Calculations on rhombohedral BaZnAl2 (space group R-3m, no. 166) with r2SCAN meta-GGA yield a Ba 5d PDOS at E_F (states/eV/Ba atom) of 0.94, a Zn 3d PDOS at E_F (states/eV/Zn atom) of 0.011 and an Al 3p PDOS at E_F (states/eV/Al atom) of 0.50.

With r2SCAN meta-GGA, we obtain for TaV4Ga3 (space group Immm) a Ta 5d PDOS at E_F (states/eV/Ta atom) of 0.44, a V 3d PDOS at E_F (states/eV/V atom) of 0.84, a Ga 4s PDOS at E_F (states/eV/Ga atom) of 0.010 and a Ga 4p PDOS at E_F (states/eV/Ga atom) of 0.11.

With r2SCAN meta-GGA, we obtain for rhombohedral La4Ni3Pb4 (space group R3, no. 146) a La 5d PDOS at E_F (states/eV/La atom) of 0.82, a La 4f PDOS at E_F (states/eV/La atom) of 0.088, a Ni 3d PDOS at E_F (states/eV/Ni atom) of 0.55, a Pb 6s PDOS at E_F (states/eV/Pb atom) of 0.045 and a Pb 6p PDOS at E_F (states/eV/Pb atom) of 0.33.

Calculations on monoclinic Ni3Pt4Zn2 (space group C2/m, no. 12) with r2SCAN meta-GGA yield a Ni 3d PDOS at E_F (states/eV/Ni atom) of 0.88, a Pt 5d PDOS at E_F (states/eV/Pt atom) of 0.38 and a Zn 3d PDOS at E_F (states/eV/Zn atom) of 0.011.

With r2SCAN meta-GGA, we obtain for cubic ZrRu2 (space group Fd-3m, no. 227) a Zr 4d PDOS at E_F (states/eV/Zr atom) of 0.81 and a Ru 4d PDOS at E_F (states/eV/Ru atom) of 1.26.

Calculations on tetragonal CuAuF4 (space group I4/mcm, no. 140) with r2SCAN meta-GGA yield a Cu 3d PDOS at E_F (states/eV/Cu atom) of 1.29, an Au 5d PDOS at E_F (states/eV/Au atom) of 0.098 and a F 2p PDOS at E_F (states/eV/F atom) of 0.055.

With r2SCAN meta-GGA, we obtain for Ca2Rh3Al9 (space group Cmcm) a Ca 3d PDOS at E_F (states/eV/Ca atom) of 0.42, a Rh 4d PDOS at E_F (states/eV/Rh atom) of 0.31 and an Al 3p PDOS at E_F (states/eV/Al atom) of 0.29.

With r2SCAN meta-GGA, we obtain for orthorhombic Ca2Ir4PtB4 (space group Fmmm, no. 69) a Ca 3d PDOS at E_F (states/eV/Ca atom) of 0.073, an Ir 5d PDOS at E_F (states/eV/Ir atom) of 0.079, a Pt 5d PDOS at E_F (states/eV/Pt atom) of 0.11 and a B 2p PDOS at E_F (states/eV/B atom) of 0.059.